Within r²SCAN, BaSr<sub>5</sub>Mg<sub>6</sub> (space group Cmmm) is found to have a conventional cell volume (24 atoms) of 905.8 Å³ and a volume per atom of 37.74 Å³.
Within PET-OMAD-S (machine-learned potential), Be (space group P63/mmc) is found to have a volume of the unit cell of 15.64 Å³ and a number of atoms in the cell of 2.
ZnInAlTe<sub>4</sub> (space group I-4) was studied in PET-MAD-S 1.6 (machine-learned potential), where its cell volume V equals 459.0 Å³ and its number of atoms in the cell equals 14.
Within r²SCAN, Ca<sub>2</sub>HgSi (space group Fm-3m) is found to have a unit-cell volume of 398.6 Å³ and a number of atoms in the cell of 16.
Within r2SCAN+U+rVV10, CaInO(AsO<sub>4</sub>) (space group P-1) is found to have a unit cell volume (Z = 4) of 432.3 Å³.
Within MACE-MPA-0 (machine-learned potential), TaVO<sub>5</sub> (space group P2<sub>1</sub>/m) is found to have a volume of the unit cell (14 atoms) of 187.4 Å³ and a volume per atom of 13.38 Å³.
Within r²SCAN, CoRh<sub>2</sub>Se<sub>4</sub> (space group C2/m) is found to have a volume of the unit cell of 260.4 Å³ and a number of atoms in the cell of 14.
RbKZnGe (space group Amm2) was studied in r²SCAN, where its conventional cell volume (16 atoms) equals 522.9 Å³.
Within HSE, Y<sub>2</sub>Hf<sub>3</sub>N<sub>4</sub> (space group P-3m1) is found to have a volume of the conventional unit cell (9 atoms) of 126.5 Å³.
LiInZrSe<sub>3</sub> (space group P2<sub>1</sub>/m) was studied in PET-OMat-S (machine-learned potential), where its cell volume equals 307.6 Å³ and its number of formula units Z equals 2.
Within r²SCAN, NbRuRhGa (space group F-43m) is found to have a conventional cell volume (Z = 4) of 236.6 Å³.
MoPt<sub>2</sub>Au<sub>2</sub> (space group P-3m1) was studied in SevenNet-l3i5 (machine-learned potential), where its cell volume V (5 atoms) equals 84.61 Å³.